Calculated properties

According to r²SCAN+D4, GeSiAs in R-3m has a unit cell volume (hexagonal axes) of 409.0 Å³ and a number of formula units Z of 6.
At the LDA level, ScInTe2 in P-3m1, no. 164 shows a unit cell volume (Z = 1) of 113.5 Å³ and a volume per atom of 28.38 Å³.
According to PBE, coloradoite (mercury telluride) has a unit cell volume of 294.1 Å³ and a number of atoms in the cell of 8.
At the LDA level, magnesium telluride in F-43m, no. 216 shows a unit cell volume of 264.6 Å³ and a number of formula units Z of 4.
According to r²SCAN, BaAg2SnTeS2Se in P1, no. 1 has a unit cell volume (8 atoms) of 227.9 Å³.
At the HSE06 level, NaZn2InTe4 in I-42m, no. 121 shows a unit cell volume (Z = 2) of 532.0 Å³ and a volume per atom of 33.25 Å³.
According to r²SCAN, La2RuGaSb in P4/mmm, no. 123 has a unit cell volume of 140.9 Å³, a number of atoms in the cell of 5 and a volume per atom of 28.19 Å³.
According to PBEsol, CrTiCN in Cm has a unit cell volume of 71.74 Å³ and a number of formula units Z of 2.
At the PBEsol level, Ti2B2C in P63/mmc, no. 194 shows a unit cell volume of 90.00 Å³ and a number of atoms in the cell of 10.
At the HSE06 level, Al2Mo4W in R3m shows a unit cell volume (hexagonal axes) of 323.4 Å³ and a number of formula units Z of 3.
At the PBEsol level, CeYNi6B4 in P6/mmm, no. 191 shows a unit cell volume (12 atoms) of 131.9 Å³.
According to r²SCAN, LiSr2Be(B2O5)(BO3) in P21/c has a unit cell volume (Z = 4) of 687.0 Å³ and a volume per atom of 11.45 Å³.
At the PBEsol level, Na2CuAs in Cmcm, no. 63 shows a unit cell volume (16 atoms) of 329.2 Å³ and a volume per atom of 20.58 Å³.
According to LDA, body-centered cubic tungsten has a unit cell volume of 30.71 Å³, a number of atoms in the cell of 2 and a volume per atom of 15.35 Å³.
At the PET-OMat-S (machine-learned potential) level, Ru5Ni5IrCo in Imm2, no. 44 shows a unit cell volume of 298.7 Å³ and a number of formula units Z of 2.
At the r²SCANh level, AgBSe2 in I-42d, no. 122 shows a unit cell volume (Z = 4) of 304.6 Å³.